DFT results

compound & symmetry & method & remark & result \\
\hline
hexagonal NaRaSb & P-62m & r2SCAN+rVV10 & - & energy above the convex hull 0.0 meV/atom; E_coh per atom 2.85 eV atom⁻¹; crystal density 5.52 g/cm3; DFT+SOC formation energy -0.983 eV atom⁻¹ \\
tetragonal InAlF4 & P4/mmm & r²SCAN & - & energy above the convex hull 43 meV/atom; E_coh per atom 4.75 eV atom⁻¹; crystal density 4.32 g/cm3 \\
monoclinic CoCl2·4H2O & P21/c & r2SCAN+U+rVV10 & - & energy above the convex hull 0.0 meV/atom; crystal density 2.30 g/cm3 \\
monoclinic C6H6CuIN2O & P21/c & r2SCAN+rVV10 & - & energy above the convex hull 186 meV/atom; E_coh per atom 4.80 eV atom⁻¹; crystal density 2.52 g/cm3; DFT+SOC formation energy -0.191 eV atom⁻¹ \\
monoclinic C11H15Cl2N2O3Re & P21 & r2SCAN+rVV10 & - & energy above the convex hull 195 meV/atom; E_coh per atom 4.72 eV atom⁻¹; crystal density 2.27 g/cm3; DFT+SOC formation energy -0.350 eV atom⁻¹ \\
Li4PbCrO6 & C2 & r²SCAN & - & energy above the convex hull 88 meV/atom; E_coh per atom 4.35 eV atom⁻¹; crystal density 5.39 g/cm3; DFT+SOC formation energy -1.863 eV atom⁻¹ \\
triclinic C11H17ClO3Pd & P-1 & r2SCAN+rVV10 & - & energy above the convex hull 153 meV/atom; E_coh per atom 4.50 eV atom⁻¹; crystal density 1.81 g/cm3 \\
monoclinic YZnCl5 & C2/c & r2SCAN+rVV10 & - & energy above the convex hull 38 meV/atom; E_coh per atom 3.92 eV atom⁻¹; crystal density 2.97 g/cm3 \\
KTa5O13 & Pbcm & r²SCAN & - & energy above the convex hull 0.0 meV/atom; E_coh per atom 7.15 eV atom⁻¹; crystal density 7.47 g/cm3; DFT+SOC formation energy -3.064 eV atom⁻¹ \\
Sr2TaMoO6 & P21/c & r2SCAN+U & - & energy above the convex hull 0.0 meV/atom; crystal density 6.93 g/cm3; DFT+SOC formation energy -3.099 eV atom⁻¹ \\
triclinic KMnAs2O7 & P-1 & r2SCAN+U & - & energy above the convex hull 0.0 meV/atom; crystal density 3.75 g/cm3 \\
orthorhombic K2Ce2S5 & Cmce & r2SCAN+rVV10 & - & energy above the convex hull 41 meV/atom; E_coh per atom 4.78 eV atom⁻¹; crystal density 3.83 g/cm3 \\
triclinic NiAsO3 & P1 & r2SCAN+U & - & energy above the convex hull 55 meV/atom; crystal density 5.02 g/cm3 \\
monoclinic K3Ba2OsO6 & C2/m & r²SCAN & - & energy above the convex hull 35 meV/atom; E_coh per atom 4.57 eV atom⁻¹; crystal density 5.29 g/cm3; DFT+SOC formation energy -1.923 eV atom⁻¹ \\
LaIrF6 & Fm-3m & r²SCAN & - & energy above the convex hull 105 meV/atom; E_coh per atom 4.96 eV atom⁻¹; crystal density 4.57 g/cm3; DFT+SOC formation energy -2.934 eV atom⁻¹ \\
trigonal Ca2AsP & P3m1 & r2SCAN+rVV10 & - & energy above the convex hull 38 meV/atom; E_coh per atom 4.01 eV atom⁻¹; crystal density 3.10 g/cm3 \\
monoclinic CsNaF3 & C2/m & r²SCAN & - & energy above the convex hull 74 meV/atom; E_coh per atom 3.22 eV atom⁻¹; crystal density 3.65 g/cm3 \\
tetragonal KNaLaBiO5 & P4/nmm & r²SCAN & - & energy above the convex hull 22 meV/atom; E_coh per atom 4.53 eV atom⁻¹; crystal density 5.46 g/cm3; DFT+SOC formation energy -2.004 eV atom⁻¹ \\
orthorhombic LiDyO2 & Pnma & r²SCAN & 4f levels left out & energy above the convex hull 0.0 meV/atom; crystal density 6.77 g/cm3 \\
orthorhombic KLiGeO3 & Cmcm & r²SCAN & - & energy above the convex hull 38 meV/atom; E_coh per atom 4.47 eV atom⁻¹; crystal density 3.84 g/cm3 \\
perovskite NdMnO3 & - & r2SCAN+U & 4f levels left out & energy above the convex hull 0.0 meV/atom; crystal density 6.80 g/cm3; non-4f contribution to the total magnetic moment 4 μB per formula unit \\
rhombohedral NiAl2S4 & R-3m & r2SCAN+rVV10 & - & energy above the convex hull 14 meV/atom; E_coh per atom 4.56 eV atom⁻¹; crystal density 2.96 g/cm3 \\
monoclinic RbCoZrSe3 & P21/m & r2SCAN+rVV10 & - & energy above the convex hull 0.0 meV/atom; E_coh per atom 4.59 eV atom⁻¹; crystal density 5.08 g/cm3 \\
monoclinic K2PbZrTe4 & P2/m & r2SCAN+rVV10 & - & energy above the convex hull 0.0 meV/atom; E_coh per atom 3.65 eV atom⁻¹; crystal density 5.31 g/cm3; DFT+SOC formation energy -1.004 eV atom⁻¹ \\